orthorhombic Ga₂AlP₂N (space group Imm2)
functional: DFT (r2SCAN)
conventional cell volume: 199.3 Å³
number of atoms in the cell: 12